Task: estimate the r²SCAN+rVV10 result for CaSc₂Te₄ [P2/m, #10] (at 600 K).
Answer: Λ_median of heat-carrying phonons 12 nm, κ-weighted median phonon speed 1.7 km/s and median τ of heat-carrying phonons 7.9 ps

Q: What does r²SCAN give for La₅B₄N₉ [Pbcm, #57] (at 600 K)?
A: The Λ_median of heat-carrying phonons is 8.5 nm, the κ-weighted median phonon speed is 2.8 km/s and the median τ of heat-carrying phonons is 3.0 ps.

Task: estimate the r²SCAN result for ZnSnF₆ (zinc hexafluorostannate) [R-3, #148] (at 300 K).
Answer: Λ_median of heat-carrying phonons 15 nm, κ-weighted median phonon speed 2.7 km/s and median τ of heat-carrying phonons 5.7 ps

Q: What does r²SCAN+U give for K₃FeO₃ [C2/m, #12] (at 300 K)?
A: The Λ_median of heat-carrying phonons is 7.2 nm, the κ-weighted median phonon speed is 2.6 km/s and the median τ of heat-carrying phonons is 2.7 ps.

Q: What does r²SCAN+rVV10 give for cinnabar-type mercuric selenide (at 300 K)?
A: The Λ_median of heat-carrying phonons is 10 nm, the κ-weighted median phonon speed is 1.1 km/s and the median τ of heat-carrying phonons is 8.4 ps.

Q: What does r²SCAN+rVV10 give for GaAl₂Sb₃ [Cc, #9] (at 300 K)?
A: The Λ_median of heat-carrying phonons is 1200 nm, the κ-weighted median phonon speed is 2.5 km/s and the median τ of heat-carrying phonons is 490 ps.

Task: estimate the r²SCAN+rVV10 result for K₃LuSb₂ [Ibam, #72] (at 300 K).
Answer: Λ_median of heat-carrying phonons 15 nm, κ-weighted median phonon speed 1.4 km/s and median τ of heat-carrying phonons 9.6 ps

Task: estimate the r²SCAN result for MgZn2(AsO4)2 [P21/c] (at 600 K).
Answer: Λ_median of heat-carrying phonons 5.8 nm, κ-weighted median phonon speed 2.4 km/s and median τ of heat-carrying phonons 2.1 ps

Q: What does r²SCAN give for Cu2OCl2 [Fddd] (at 300 K)?
A: The Λ_median of heat-carrying phonons is 19 nm, the κ-weighted median phonon speed is 2.3 km/s and the median τ of heat-carrying phonons is 7.2 ps.

Q: What does r²SCAN give for Nb₃B₂ [P4/mbm, #127] (at 600 K)?
A: The Λ_median of heat-carrying phonons is 110 nm, the κ-weighted median phonon speed is 3.4 km/s and the median τ of heat-carrying phonons is 33 ps.

Q: What does r²SCAN+U give for MnSeO3 [P21/c] (at 300 K)?
A: The Λ_median of heat-carrying phonons is 6.8 nm, the κ-weighted median phonon speed is 2.1 km/s and the median τ of heat-carrying phonons is 3.3 ps.